{"compound": "Fr₂TlTaO₄", "space_group": "Imm2", "method": "HSE06", "theoretical least direct gap [eV]": 5.05, "theoretical band gap with spin-orbit coupling [eV]": 4.54, "theoretical least direct gap with spin-orbit coupling [eV]": 4.91}
{"compound": "BaNi₄O₈", "space_group": "R3̄m", "method": "HSE06", "theoretical least direct gap [eV]": 1.68, "density [g/cm³]": 4.73, "energy above competing phases [meV/atom]": 105}
{"compound": "HfTaN₃", "space_group": "Pnma", "method": "r²SCAN", "volume [Å³ per atom]": 10.6}
{"compound": "RbEuMnO3", "space_group": "Cmcm", "method": "r2SCAN+U", "hole mass (along c) [m_e]": 4.2, "hole mass (along b) [m_e]": 8.8, "hole mass (along a) [m_e]": 16}
{"compound": "1L WSe₂–Al₀.₈Sc₀.₂O₁.₅ interface", "method": "dielectric-dependent PBE0", "remark": "a learned potential made the glass; this method failed its lab check", "theoretical insulator gap [eV]": 6.981}
{"compound": "TaPt8", "space_group": "I4/mmm", "method": "GGA-PBEsol", "elastic constant C33 [GPa]": 384.1, "elastic constant C44 [GPa]": 126.5, "Poisson's ratio (Hill average)": 0.345, "longitudinal speed of sound in a polycrystal [km/s]": 4.452, "transverse speed of sound in a polycrystal [km/s]": 2.167, "elastic Debye temperature [K]": 292.9}
{"compound": "HgInSeCl", "space_group": "P3m1", "method": "r2SCAN+rVV10", "electron density of states mass [m_e]": 0.24, "effective density of conduction states at 300 K [per cm³]": 2.9e+18, "distance to the next conduction band [eV]": 3.03, "hole mass [m_e]": 0.94, "hole density of states mass [m_e]": 1.4, "effective density of valence states at 300 K [per cm³]": 4e+19}
{"compound": "Sr₂AgCl₆", "space_group": "P2₁/c", "method": "r2SCAN+rVV10", "electron density of states mass [m_e]": 5.4, "effective density of conduction states at 300 K [per cm³]": 3.2e+20, "distance to the next conduction band of its spin [eV]": 0.00, "distance to the conduction bottom of the other spin [eV]": 4.48, "hole mass [m_e]": 5.5, "hole density of states mass [m_e]": 7.0}